Calculated properties

PBEsol run on Pb4SnS5 (space group R-3m) finished: unit cell volume (hexagonal axes, Z = 3) = 759.0 Å³
PBE0 run on TlAlF6 (space group P-31c) finished: unit cell volume = 205.1 Å³, number of formula units Z = 2, volume per atom = 12.82 Å³